Formula; Symmetry; Case; Method; Remark; (S²σ/τ)_max at T = 300 K [×10¹⁰ W/(m K² s)]; (S²σ/τ)_max at T = 600 K [×10¹⁰ W/(m K² s)]; (S²σ/τ)_max at T = 900 K [×10¹⁰ W/(m K² s)]
Ag2HgSiTe4; I-42m, no. 121; positive charge carriers (holes); HSE06+SOC; -; 7.1; 23; 40
K2Cu2GeS4; P2/c, no. 13; electrons as charge carriers; HSE06+SOC; -; 4.3; 7.7; 12
ZnGaAlSe4; I-4, no. 82; electrons as charge carriers; r2SCAN+SOC; -; 5.3; 18; 35
strontium hexafluorotitanate; Fm-3m, no. 225; electrons as charge carriers; r2SCAN+SOC; The electrons are so heavy that they may hop rather than move in bands, which the calculation assumes; 14; 9.9; 7.0
SiO2; I-42d; electrons; r2SCAN+SOC; -; 3.1; 8.7; 16
Y2CH2; P-3m1, no. 164; positive charge carriers (holes); HSE06+SOC; -; 0.74; 2.5; 4.9
CsSbS2; P21/c, no. 14; positive charge carriers (holes); r2SCAN+SOC; -; 21; 27; 28
Ca3Al3SbSi2O14; P321, no. 150; electrons as charge carriers; r2SCAN+SOC; -; 2.9; 7.9; 13